Calculated properties

* monoclinic K2CeNpTe4 (P2/m, #10): r2SCAN+rVV10 b-axis electron effective mass 12 m₀, a-axis electron effective mass 28 m₀
* orthorhombic CdHg4Se2Te3 (F222, #22), Sb dopant on a Te site (next to 4 Hg), substituted fraction x = 1/9: HSE (remark: doubtful: it includes the strain energy of another functional's geometry) substitutional energy 1.36 eV
* Sc2InS (R-3m): r²SCAN ρλ along the worst axis 23.5 ×10⁻¹⁶ Ω m²
* orthorhombic SrCeAgSe3 (Cmcm, #63): r2SCAN+rVV10 density-of-states mass of conduction electrons 5.7 m₀, conduction band effective density of states Nc at 300 K 3.4e+20 per cm³, energy separation to the next conduction band of the same spin 0.00 eV, hole density-of-states effective mass 33 m₀, effective density of states for holes at T = 300 K 4.7e+21 per cm³, energy offset ΔE to the next same-spin valence band 0.00 eV
* rhombohedral CaLa2SnO6 (R3, #146): GGA-PBEsol lowest optical-branch frequency at the BZ center (negative for an imaginary mode) 102.1 1/cm, mean electronic dielectric constant ε∞ 4.501, n_avg (long-wavelength limit, mean over directions) 2.122, linear birefringence (e-ray index minus o-ray index) -0.071
* orthorhombic Mg2Cu (Fddd, #70): r²SCAN heat of formation -0.10 eV per atom [experiment: formation enthalpy -28.8 kJ/mol, or -0.0995 eV/atom (298 K)]
* BaSr2H6 (Immm): r2SCAN shifted to the HSE06 gap zero-frequency electronic refractive index 1.81, ε∞ 3.27, index of refraction at 589 nm 1.88, Δn (long-wavelength limit) 0.005, optical anisotropy Δn (589 nm) 0.006, absorption threshold for vertical transitions at α = 1 μm⁻¹ 3.52 eV
* trigonal BiAlS2 (P3m1, #156): r2SCAN+rVV10 width of the hyperbolic frequency range 1.32 eV, ⟨ε2^inter⟩ (800–2500 nm) 0.01
* cubic barium aluminum tantalate(110) (Fm-3m, #225): r2SCAN+rVV10 (remark: about 2.8 eV less on a face of like energy) surface ionisation energy I at the semilocal level 6.59 eV, surface electron affinity at the semilocal level 2.46 eV
* hexagonal La2O (P6_3mc, #186): optB86b-vdW (remark: doubtful: it includes the strain energy of another functional's geometry) heat of formation -1.86 eV per atom
* RuNi2Ge4 (R-3m): PET-OMat-S (machine-learned potential) volume 15.3 Å^3/atom
* tetragonal Y10Pt5Bi (I422, #97): r²SCAN magnetic moment 0.00 μB/atom